CaGa₅Pd₃ in Cmcm was studied in r2SCAN meta-GGA, where its resistivity–mean free path product along the worst axis equals 38.2 ×10⁻¹⁶ Ω m².

AgS₄Ti₂ in Fd-3m was studied in r2SCAN meta-GGA, where its Bader partial charge averaged over Ag sites equals 0.50 e, its Bader partial charge averaged over Ti sites equals 1.82 e and its Bader partial charge averaged over S sites equals -1.03 e.

Within r²SCAN+rVV10, a CrB-type TaB(010)/cubic ScN(100) stack (remark: this method failed a lab check: work of separation) is found to have a work of separation of 4.77 J/m².

Within r²SCAN shifted to the HSE06 gap, AgBiGe₂O₆ in C2/c is found to have a long-wavelength index of refraction of 2.00, an ε∞ of 3.99, a real part of the complex refractive index at 589 nm of 2.05, a Δn (long-wavelength limit) of 0.018, an optical birefringence at 589 nm of 0.021 and an Abbe's number of 24.

Cs2LiTaSe4 in Fddd was studied in r²SCAN+rVV10, where its computed VBM–CBM gap equals 2.49 eV.

a trigonal SiTe₂(0001)/cubic Li₂Te(111) stack was studied in r²SCAN+rVV10 (remark: this method failed a lab check: work of separation), where its work of separation equals 0.271 J/m².

Within r2SCAN meta-GGA, Cu₃La₃Pt in Imm2 is found to have a bare plasma frequency ωpl of 3.32 eV, a √⟨v_F²⟩ of 3.50 ×10⁵ m/s, a bulk resistivity × electron mean free path of 16.6 ×10⁻¹⁶ Ω m², an ωp,min of 3.03 eV, a maximum plasma frequency of 3.67 eV and a ρλ along the most favorable axis of 14.3 ×10⁻¹⁶ Ω m².

Within r2SCAN meta-GGA, Y6CO2N2 in C2/m is found to have an electric field gradient Vzz at C of -0.69 ×10²¹ V/m², an electric field gradient asymmetry η at the carbon nucleus of 0.84, an electric field gradient Vzz at O of 0.59 ×10²¹ V/m², an electric field gradient asymmetry η at the oxygen nucleus of 0.17, an absolute value of the nuclear quadrupole coupling constant of oxygen of 0.364 MHz and a highest zero-field quadrupole resonance frequency of the O nuclei of 0.109 MHz.

Within DFT (PBEsol), the (110) surface of ZrAlMoN3 in I4mm (6.5 Å film) is found to have a surface formation energy of 1.43 J/m².

P-type conduction in As₂Ca₂Sr in P-3m1 was studied in r²SCAN + SOC, where its thermopower S with 1e+18 carriers/cm³ at 300 K equals 524 μV/K, its thermopower S with 1e+19 carriers/cm³ at 300 K equals 328 μV/K, its thermopower S with 1e+20 carriers/cm³ at 300 K equals 149 μV/K and its thermopower S with 1e+21 carriers/cm³ at 300 K equals 56 μV/K.

CrHgO₆Pb₂ in P-1 was studied in r²SCAN+rVV10 shifted to the HSE06 gap, where its direct absorption edge (α = 1 μm⁻¹) equals 2.91 eV, its computed absorption onset energy minus bandgap equals 0.15 eV, its direct absorption edge (α = 10 μm⁻¹) equals 3.10 eV, its α at 589 nm (direct transitions only) equals 0.00 per μm and its limiting efficiency of a 0.5-micrometre-thick solar cell based on the direct absorption spectrum equals 5.9 %.

A (0 0 1) slab of BaO₅Ti₂ in Cmcm was studied in r2SCAN meta-GGA, where its surface formation energy equals 0.75 J/m².

Within r²SCAN+U shifted to the HSE06 gap, α-VO(TeO3) in P21/c is found to have a computed absorption onset energy minus bandgap of 0.18 eV, a direct absorption edge (α = 10 μm⁻¹) of 3.21 eV, an α at 589 nm (direct transitions only) of 0.00 per μm and a limiting efficiency of a 0.5-micrometre-thick solar cell based on the direct absorption spectrum of 6.5 %.

cubic Sc₂O₃(110)/cubic CsPbBr₃(110) was studied in r²SCAN+rVV10 with HSE06 band edges, where its VBO (Sc₂O₃ relative to CsPbBr₃) equals -2.32 eV and its CBO (Sc₂O₃ relative to CsPbBr₃) equals 2.34 eV.

Within BEEF-vdW, CuAu-ordered CuInS₂ in P-4m2 (+3% isotropic strain within the (110) plane) is found to have a frequency of the lowest Γ-point optical mode (negative values denote imaginary frequencies) of 62.59 cm-1.

Br₈CdNa₃Rb₃ in R-3m was studied in r²SCAN+rVV10, where its electric field gradient Vzz at Rb equals -4.59 ×10²¹ V/m², its electric field gradient asymmetry η at the rubidium nucleus equals 0.11, its absolute value of the nuclear quadrupole coupling constant of rubidium equals 14.8 MHz, its highest zero-field quadrupole resonance frequency of the Rb nuclei equals 7.42 MHz, its electric field gradient Vzz at Na equals 0.26 ×10²¹ V/m² and its electric field gradient asymmetry η at the sodium nucleus equals 0.17.

Within SG4, AlCuSe₃Zn in Cm is found to have a G_Hill of 27.28 GPa, an E_Hill of 72.38 GPa, a VRH Poisson's ratio of 0.327, a speed of sound (longitudinal, polycrystalline) of 4.593 km s⁻¹ and a transverse wave speed cT in a polycrystalline solid of 2.331 km s⁻¹.

Within DFT (PBEsol), Cu₃S₂TaTe₂ in Cmm2 is found to have an E_form of -0.42 eV atom⁻¹.

AlGaO₃SZn in P1 was studied in HISS, where its average electron effective mass equals 0.33 m0.

Within r²SCAN + SOC, FeIr in I4₁/amd is found to have an orbital moment per Fe atom (M ∥ a) of 0.083 μB.

AsCoNb in Pnma was studied in r2SCAN meta-GGA, where its number of 4d electrons per niobium atom in filled states equals 4.4, its barycentre of the filled part of the Nb 4d band referenced to the Fermi energy equals -3.06 eV, its number of 3d electrons per cobalt atom in filled states equals 7.9, its barycentre of the filled part of the Co 3d band referenced to the Fermi energy equals -2.19 eV, its number of 4s electrons per arsenic atom in filled states equals 1.4 and its barycentre of the filled part of the As 4s band referenced to the Fermi energy equals -13.08 eV.

Ag₃Au₂In in R32 was studied in G₀W₀@r²SCAN, where its τe at 2 eV (G₀W₀) equals 14.2 fs, its hot-electron inelastic mean free path at 2 eV calculated with G0W0 equals 17.0 nm, its hot-electron inelastic mean free path at 5 eV calculated with G0W0 equals 4.6 nm, its quasihole lifetime at 2 eV from one-shot GW equals 15.7 fs and its G0W0 hole inelastic mean free path at 2 eV equals 16.0 nm.

Within r²SCAN with HSE06 band edges, ScPt/InP(100) (remark: this method failed its lab check) is found to have an electron Schottky barrier of 0.26 eV and a hole Schottky barrier of 1.07 eV.

P-type conduction in BaBi₂O₄ in R-3m was studied in r²SCAN + SOC, where its thermopower S with 1e+18 carriers/cm³ at 900 K equals 774 μV/K, its thermopower S with 1e+19 carriers/cm³ at 900 K equals 576 μV/K, its thermopower S with 1e+20 carriers/cm³ at 900 K equals 377 μV/K and its thermopower S with 1e+21 carriers/cm³ at 900 K equals 181 μV/K.

Within r²SCAN with HSE06 band edges, an Y_Ba center in BaF₆Ge in R-3m (growth conditions giving the lowest defect formation energy) is found to have a defect formation energy E^f for a mid-gap Fermi level of 0.81 eV.

Within r2SCAN meta-GGA, AgGe₂P₄Si in Fmm2 is found to have an absorption cross section per particle volume (C_abs/V) for a small sphere immersed in water, 400 to 700 nm of 8.3 μm²/μm³ and an absorption cross section per particle volume (C_abs/V) for a small sphere immersed in water, 700 to 1350 nm of 5.0 μm²/μm³.

Within r²SCAN+rVV10, As₃In₄Se in I-42m is found to have an ε2^inter(0.5 eV) of 5.8, an ε2^inter(0.75 eV) of 1.5, an ε2^inter(1 eV) of 0.69, an ε2^inter(1.25 eV) of 0.42, an ε2^inter(1.5 eV) of 0.17 and an ε2^inter(2 eV) of 0.22.

Ba₃Nb₅O₁₂Zr in P4/nmm was studied in r2SCAN meta-GGA, where its Fermi-level density of states equals 0.12 per eV per atom.

A (1 0 0) slab of Hf₂MgNi₂ in P4/mbm (thickness t = 7.2 Å) was studied in vdW-DF-cx, where its density of states N(E) averaged over approximately EF ± 0.2 eV equals 0.823 states/eV per atom.

Hf3CSb in Cmcm was studied in r2SCAN meta-GGA, where its R at λ = 450 nm equals 39 %, its R at λ = 550 nm equals 45 %, its R at λ = 633 nm equals 50 % and its R at λ = 650 nm equals 51 %.

Within rMS-RPBEl, Au₂Nb in P6/mmm (ε_biax = +3% in the (0001) plane, all other strains zero) (remark: doubtful) is found to have a ⟨vF⟩ of 5.581 10⁵ m/s.

Within DFT-LDA, Cd₃S₂Se in Cmc2₁ is found to have a computed VBM–CBM gap of 0.66 eV.